First-principles data

r2SCAN+rVV10 shifted to the HSE06 gap run on C2H3N3OS in P-1 finished: E_onset (direct absorption, α = 1/μm) = 4.50 eV, calculated absorption threshold measured from the band-gap energy = 0.05 eV, E_onset (direct absorption, α = 10/μm) = 4.87 eV, α at 589 nm (direct transitions only) = 0.00 per μm, theoretical maximum power conversion efficiency of a 0.5 μm thick solar cell from direct absorption = 0.0 %
r2SCAN shifted to the HSE06 gap run on BaHfH6 in #13 finished: E_onset (direct absorption, α = 1/μm) = 3.78 eV, calculated absorption threshold measured from the band-gap energy = 0.17 eV, E_onset (direct absorption, α = 10/μm) = 4.03 eV, α at 589 nm (direct transitions only) = 0.00 per μm, theoretical maximum power conversion efficiency of a 0.5 μm thick solar cell from direct absorption = 0.3 %
r2SCAN+rVV10 shifted to the HSE06 gap run on C10H5BrCl2N2 in #4 finished: E_onset (direct absorption, α = 1/μm) = 4.44 eV, calculated absorption threshold measured from the band-gap energy = 0.01 eV, E_onset (direct absorption, α = 10/μm) = 4.78 eV, α at 589 nm (direct transitions only) = 0.00 per μm, theoretical maximum power conversion efficiency of a 0.5 μm thick solar cell from direct absorption = 0.0 %
r2SCAN+rVV10 shifted to the HSE06 gap run on RbAgI2 in #63 finished: E_onset (direct absorption, α = 1/μm) = 3.18 eV, calculated absorption threshold measured from the band-gap energy = 0.09 eV, E_onset (direct absorption, α = 10/μm) = 3.91 eV, α at 589 nm (direct transitions only) = 0.00 per μm, theoretical maximum power conversion efficiency of a 0.5 μm thick solar cell from direct absorption = 2.9 %